{"formula": "orthorhombic VPSe", "sg": "Immm", "xc": "BEEF-vdW", "unit-cell volume [Å³]": 186.9, "number of atoms in the cell": 12, "volume per atom [Å³]": 15.58}
{"formula": "orthorhombic RbPu2S6", "sg": "Immm", "xc": "r2SCAN+rVV10", "cell volume V [Å³]": 451.1, "number of atoms in the cell": 18, "volume per atom [Å³]": 25.06}
{"formula": "InAlS2", "sg": "C2/c", "xc": "DFT (LDA)", "unit cell volume [Å³]": 352.0, "number of formula units Z": 4}
{"formula": "tetragonal BaEuO2", "sg": "P4/mmm", "xc": "DFT-PBE", "unit cell volume (4 atoms) [Å³]": 76.50}